Computed values

Task: estimate the HSE06 result for a (010)-oriented α-YPS surface (outermost layer O (out of 3 O), subsurface O, 2 O (out of 3 O) and Si, from the bulk band edges).
Answer: E$_{vac}$ − E$_{VBM}$ 8.39 eV

Task: estimate the r2SCAN+rVV10 result for TcBr3 in Pmmn.
Answer: energy above the convex hull 31 meV atom⁻¹, cohesive energy of the solid 3.27 eV atom⁻¹ and theoretical density 5.14 g/cm^3

Q: What does r2SCAN+rVV10 give for SbTeSe glass (atomic ratio Sb:Te:Se = 22:59:19) (remark: a learned potential made the glass)?
A: The harmonic phonon specific heat at 100 K is 0.178 kJ/(kg K), the harmonic phonon specific heat at 150 K is 0.195 kJ/(kg K), the harmonic phonon specific heat at 200 K is 0.203 kJ/(kg K), the harmonic phonon specific heat at 250 K is 0.206 kJ/(kg K), the harmonic phonon specific heat at room temperature is 0.208 kJ/(kg K) and the harmonic phonon specific heat at 400 K is 0.210 kJ/(kg K).

Q: What does r2SCAN+D3(BJ)-ATM+SOC give for barium triselenide in P4/mbm (remark: doubtful: it includes the strain energy of another functional's geometry)?
A: The formation enthalpy is -1.17 eV atom⁻¹.

Task: estimate the r2SCAN+rVV10 result for BaCuCmSe$_3$ in Cmcm.
Answer: nearest-neighbour bond length d(Cu–Se) 2.45 angstrom, shortest Cm–Se bond length 2.86 angstrom and nearest-neighbour bond length d(Ba–Se) 3.24 angstrom

Q: What does r2SCAN give for AlIn$_2$Au$_8$ in Immm?
A: The elastic tensor component C$_{44}$ is 26.8 GPa, the elastic tensor component C$_{55}$ is 25.6 GPa and the elastic tensor component C$_{66}$ is 32.8 GPa.

Q: What does r2SCAN give for Cd$_2$Na$_3$SbO$_6$ in C2/m?
A: The elastic tensor component C$_{11}$ is 200 GPa, the elastic tensor component C$_{12}$ is 83.4 GPa, the elastic tensor component C$_{13}$ is 40.8 GPa, the elastic tensor component C$_{22}$ is 206 GPa, the elastic tensor component C$_{23}$ is 34.9 GPa and the elastic tensor component C$_{33}$ is 141 GPa.

Q: What does r2SCAN shifted to the HSE06 gap give for Pt$_2$ZnNa$_2$O$_6$ in C2/m?
A: The static refractive index n(0) is 2.17, the ε$_∞$ is 4.70, the refractive index at 589 nm is 2.25, the long-wavelength refractive-index anisotropy is 0.295, the refractive-index anisotropy at 589 nm is 0.337 and the Abbe value is 20.

Q: What does PBEsol+SOC give for NiIr8 in I4/mmm?
A: The ρ(300 K) is 19.0 μΩ cm.

Q: What does r2SCAN with HSE06 band edges give for MnSi on GaN(000-1) (remark: this method failed its lab check)?
A: The electron Schottky barrier is 0.05 eV and the hole Schottky barrier is 3.10 eV.

Task: estimate the r2SCAN+rVV10 result for a (0001)-oriented Au$_3$Cs surface in P$\bar{6}$2m.
Answer: γ$_{surf}$ 0.38 J/m^2

Q: What does r2SCAN give for CaSnB12 in Fm-3m?
A: The atomic volume is 10.3 Å^3/atom.

Q: What does r2SCAN with HSE06 band edges give for a Ca interstitial (Ca$_{\mathrm{i}}$) in Ca$_5$Si$_2$N$_6$ in C2/m (remark: further charges may be stable)?
A: The number of singly occupied orbitals in the +2 charge state is 0.00 and the number of singly occupied orbitals in the +1 charge state is 1.

Task: estimate the HSE06 result for AgSr$_2$As in Fm$\bar{3}$m.
Answer: calculated E$_g$ 0.27 eV

Q: What does r2SCAN give for a neutral vacancy on the O sublattice (V$_{\mathrm{O}}$) in Hf$_7$Ca$_2$O$_{16}$ in R$\bar{3}$ (6c site (0, 0, 0.43), under O-rich conditions)?
A: The defect formation energy is 6.20 eV.

Q: What does r2SCAN give for PdCuSe$_2$ in Pmna?
A: The formation enthalpy is -0.26 eV atom⁻¹.

Task: estimate the r2SCAN result for AlYbAsO in Pmc2$_1$.
Answer: energy above the convex hull 157 meV atom⁻¹, cohesive energy of the solid 4.80 eV atom⁻¹, theoretical density 6.13 g/cm^3 and SOC-corrected formation energy -1.956 eV atom⁻¹

Q: What does r2SCAN give for MoV$_2$Ti in P4/mmm?
A: The ε$_1$ at 633 nm is -0.74 and the imaginary relative permittivity (2nk) at 633 nm is 26.

Q: What does r2SCAN give for Mo$_4$W$_3$V$_2$ in P$\bar{3}$m1?
A: The lightness in the CIE L*a*b* color space is 80, the color coordinate a* is 1, the b* is 0.00 and the C* value in CIELAB color space is 2.

Task: estimate the r2SCAN result for CdCe$_2$N$_2$Te$_2$ in P4$_2$/nmc.
Answer: Cd-site V$_{zz}$ -5.05 ×10²¹ V/m², cadmium electric field gradient (EFG) asymmetry parameter 0.00, N-site V$_{zz}$ 0.60 ×10²¹ V/m², nitrogen electric field gradient (EFG) asymmetry parameter 0.01, modulus of the nitrogen nuclear quadrupole coupling e²Qq/h 0.294 MHz and highest N NQR frequency 0.221 MHz

Q: What does OFR2 give for CdAlGaSe2Te2 in C2?
A: The formation enthalpy is -0.60 eV atom⁻¹.

Task: estimate the r2SCAN+rVV10 result for Cu(001) on ScN(001) (rock salt structure) (remark: this method failed its lab check).
Answer: work of separation W$_{sep}$ 1.58 J/m^2, effective work of adhesion min(W$_{sep}$, 2γ_metal) 1.58 J/m^2 and contact angle (CA) 103 °

Q: What does r2SCAN give for ZrTa3B4 in Pmm2?
A: The density of states at the Fermi energy is 0.22 per eV per atom.

Task: estimate the r2SCAN result for GaSc$_8$Te$_3$ in Pm.
Answer: net spin magnetic moment including spin–orbit interaction 0.34 μB per formula unit